Calculated properties

Imma BaAg2(011) on Pca21 HfO2(210) by r2SCAN+rVV10 => closest atomic contact across the interface 2.46 angstrom, interfacial dipole energy -0.95 eV
P63/mmc Pr(0001) on P-3m1 BaMg2Sb2(0001) by r2SCAN+rVV10 => closest atomic contact across the interface 3.20 angstrom, interfacial dipole energy 0.12 eV
cubic BP(100) on top of fergusonite GdNbO$_{4}$(110) by r2SCAN+rVV10 => closest atomic contact across the interface 1.36 angstrom, interfacial dipole energy 2.83 eV
cubic VN(100) on top of cubic PbS(100), fit 2 by r2SCAN+rVV10 => closest atomic contact across the interface 2.98 angstrom, interfacial dipole energy -0.0425 eV
tetragonal TaP(001) on top of tetragonal PtS(101) by r2SCAN+rVV10 => closest atomic contact across the interface 2.38 angstrom
Fm-3m Xe(100) on Imma Zn2SnO4(001) [spinel (100)] by r2SCAN+rVV10 => closest atomic contact across the interface 3.46 angstrom, interfacial dipole energy -0.415 eV
hexagonal Pd$_{2}$Si(11$\bar{2}$1) on top of tetragonal SnO$_{2}$(101) by r2SCAN+rVV10 => closest atomic contact across the interface 1.69 angstrom, interfacial dipole energy -0.80 eV
hexagonal Nb$_{3}$Te$_{4}$(10$\bar{1}$0) on top of tetragonal InGaP$_{2}$(001) [zincblende (100)] by r2SCAN+rVV10 => closest atomic contact across the interface 2.58 angstrom, interfacial dipole energy -0.53 eV
MAX-phase Ti$_{2}$AlN(10$\bar{1}$0) on top of hexagonal GaN(10$\bar{1}$0) by r2SCAN+rVV10 => closest atomic contact across the interface 1.89 angstrom, interfacial dipole energy -0.326 eV
tetragonal CuAl$_{2}$(110) on top of SiO$_{2}$(101) [I$\bar{4}$2d] by r2SCAN+rVV10 => closest atomic contact across the interface 1.86 angstrom
orthorhombic YGe$_{3}$(001) on top of rhombohedral RbHoS$_{2}$(0001) by r2SCAN+rVV10 => closest atomic contact across the interface 3.69 angstrom, interfacial dipole energy 2.26 eV
cubic SiC$_{2}$N$_{4}$(111) on top of hexagonal MoTe$_{2}$(0001) by r2SCAN+rVV10 => closest atomic contact across the interface 2.67 angstrom
cubic LaS(100) on top of rocksaline MgMoN$_{2}$(0001), fit 3 by r2SCAN+rVV10 => closest atomic contact across the interface 2.38 angstrom, interfacial dipole energy -1.31 eV
oP$_{10}$-CrB$_{4}$(001) on top of cubic GaSb(110) by r2SCAN+rVV10 => closest atomic contact across the interface 2.12 angstrom, interfacial dipole energy 0.33 eV
P4/mmm TaRu(101) on Fmmm Rb2P3(011) by r2SCAN+rVV10 => closest atomic contact across the interface 2.39 angstrom, interfacial dipole energy 2.45 eV
P-3m1 Ag2F(10-10) on I-42d CuInS2(101) by r2SCAN+rVV10 => closest atomic contact across the interface 2.05 angstrom, interfacial dipole energy -0.435 eV
Cmcm TiSi2(010) on F-43m BAs(110) by r2SCAN+rVV10 => closest atomic contact across the interface 2.17 angstrom, interfacial dipole energy -0.848 eV
cubic AcH$_{2}$(110) on top of tetragonal ZnGeAs$_{2}$(101) by r2SCAN+rVV10 => closest atomic contact across the interface 1.79 angstrom, interfacial dipole energy -2.41 eV
P41212 SiO2(100) on Pbam PbZrO3(100) by r2SCAN+rVV10 => closest atomic contact across the interface 1.59 angstrom
hexagonal Co(10$\bar{1}$1) on top of tetragonal ZnF$_{2}$(100) by r2SCAN+rVV10 => closest atomic contact across the interface 1.96 angstrom, interfacial dipole energy -1.43 eV
P42/mnm V8N(100) on P4/nmm NdOCl(001) by r2SCAN+rVV10 => closest atomic contact across the interface 2.41 angstrom, interfacial dipole energy 1.30 eV
MAX-phase Ti$_{2}$AlN(0001) on top of cubic Y$_{2}$O$_{3}$(110) by r2SCAN+rVV10 => closest atomic contact across the interface 1.96 angstrom, interfacial dipole energy 3.32 eV
P3121 GeO2(10-11) on I41/a HfGeO4(001) by r2SCAN+rVV10 => closest atomic contact across the interface 1.84 angstrom
Fm-3m NdS(100) on P-3m1 SrZn2As2(10-11) by r2SCAN+rVV10 => closest atomic contact across the interface 2.55 angstrom, interfacial dipole energy -0.61 eV